compound, symmetry, method, result
barium manganese oxide BaMnO₄, "P2₁2₁2₁, orthorhombic", r2SCAN+U, Mn quadrupolar coupling constant CQ (absolute value) 70.1 MHz; highest nuclear quadrupole resonance frequency of manganese 20.7 MHz
cesium lithium uranium chloride CsLiUCl₅, "C2/c, monoclinic", r2SCAN+U, Li quadrupolar coupling constant CQ (absolute value) 0.020 MHz; highest nuclear quadrupole resonance frequency of lithium 0.011 MHz
C₁₂H₁₁CuIN₃O, "P-1, triclinic", r2SCAN+rVV10, O quadrupolar coupling constant CQ (absolute value) 9.52 MHz; highest nuclear quadrupole resonance frequency of oxygen 2.85 MHz; I-site Vzz 31.2 ×10²¹ V/m²; electric field gradient asymmetry η at the iodine nucleus 0.39; I quadrupolar coupling constant CQ (absolute value) 520 MHz; highest nuclear quadrupole resonance frequency of iodine 151 MHz
calcium indium bismuth nitride Ca₃InBi₂N, "Immm, orthorhombic", r2SCAN+rVV10, Bi quadrupolar coupling constant CQ (absolute value) 432 MHz; highest nuclear quadrupole resonance frequency of bismuth 70.9 MHz; N-site Vzz 8.41 ×10²¹ V/m²; electric field gradient asymmetry η at the nitrogen nucleus 0.26; N quadrupolar coupling constant CQ (absolute value) 4.16 MHz; highest nuclear quadrupole resonance frequency of nitrogen 3.39 MHz
Ti2CoIr2AuAl2, P-4m2, r²SCAN, Co quadrupolar coupling constant CQ (absolute value) 10.1 MHz; highest nuclear quadrupole resonance frequency of cobalt 2.15 MHz; Al-site Vzz 0.26 ×10²¹ V/m²; electric field gradient asymmetry η at the aluminum nucleus 0.56; Al quadrupolar coupling constant CQ (absolute value) 0.919 MHz; highest nuclear quadrupole resonance frequency of aluminum 0.262 MHz
Ta-V-W-Mo compound TaV₂W₃Mo₆, "Cmmm, orthorhombic", r²SCAN, V quadrupolar coupling constant CQ (absolute value) 0.550 MHz; highest nuclear quadrupole resonance frequency of vanadium 0.117 MHz
La-Co-Ru-Rh compound La₈CoRuRh₂, "P2/m, monoclinic", r²SCAN, Ru quadrupolar coupling constant CQ (absolute value) 44.8 MHz; highest nuclear quadrupole resonance frequency of ruthenium 13.2 MHz; Rh-site Vzz 3.77 ×10²¹ V/m²; electric field gradient asymmetry η at the rhodium nucleus 0.90
InSb₂Se₄Br, "C2/m, monoclinic", r2SCAN+rVV10, Br quadrupolar coupling constant CQ (absolute value) 113 MHz; highest nuclear quadrupole resonance frequency of bromine 57.1 MHz
TiNiRuIr, Pmmm, r²SCAN, Ni quadrupolar coupling constant CQ (absolute value) 4.35 MHz; highest nuclear quadrupole resonance frequency of nickel 2.29 MHz; Ru-site Vzz 3.74 ×10²¹ V/m²; Ru quadrupolar coupling constant CQ (absolute value) 41.6 MHz; highest nuclear quadrupole resonance frequency of ruthenium 11.4 MHz
Zr-Ti-Pb compound ZrTi₆Pb₄, "R-3m, rhombohedral", r²SCAN, Ti quadrupolar coupling constant CQ (absolute value) 21.1 MHz; highest nuclear quadrupole resonance frequency of titanium 4.52 MHz
Zr3RuIr2Ga3, P-62m, r²SCAN, Ru quadrupolar coupling constant CQ (absolute value) 177 MHz; highest nuclear quadrupole resonance frequency of ruthenium 53.1 MHz; Ga-site Vzz 4.84 ×10²¹ V/m²; electric field gradient asymmetry η at the gallium nucleus 0.34; Ga quadrupolar coupling constant CQ (absolute value) 20.0 MHz; highest nuclear quadrupole resonance frequency of gallium 10.2 MHz
MnSbS₂Br, "C2/m, monoclinic", r2SCAN+rVV10, Br quadrupolar coupling constant CQ (absolute value) 82.0 MHz; highest nuclear quadrupole resonance frequency of bromine 41.0 MHz
manganese indium fluoride MnInF₃, "P-1, triclinic", r2SCAN+U+rVV10, In quadrupolar coupling constant CQ (absolute value) 136 MHz; highest nuclear quadrupole resonance frequency of indium 21.9 MHz
titanium vanadium silicide TiV₄Si₃, "I4/mcm, tetragonal", r²SCAN, V quadrupolar coupling constant CQ (absolute value) 1.19 MHz; highest nuclear quadrupole resonance frequency of vanadium 0.253 MHz
Ca₂Pt₆GeP, "Pmmn, orthorhombic", r²SCAN, Ge quadrupolar coupling constant CQ (absolute value) 31.8 MHz; highest nuclear quadrupole resonance frequency of germanium 5.26 MHz; P-site Vzz -0.63 ×10²¹ V/m²; electric field gradient asymmetry η at the phosphorus nucleus 0.87
strontium bismuth antimonide SrBiSb₂, "P4/mmm, tetragonal", r2SCAN+rVV10, Bi quadrupolar coupling constant CQ (absolute value) 404 MHz; highest nuclear quadrupole resonance frequency of bismuth 67.3 MHz; Sb-site Vzz 30.0 ×10²¹ V/m²; electric field gradient asymmetry η at the antimony nucleus 0.02; Sb quadrupolar coupling constant CQ (absolute value) 393 MHz; highest nuclear quadrupole resonance frequency of antimony 118 MHz